HoPdGa₂ (space group Cmcm, orthorhombic) | r²SCAN (remark: 4f moments left out) | total magnetic moment per formula unit 0.00 μB
CuV4S8 (space group F-43m) | r²SCAN | total magnetic moment per formula unit 5.16 μB
hexagonal Mn₅Ge₃ (space group P6₃/mcm, hexagonal) | revTPSS | total magnetic moment per formula unit 13.4 μB
KCaCd₂F₈ (space group Pmmm, orthorhombic) | r²SCAN | total magnetic moment per formula unit 1.00 μB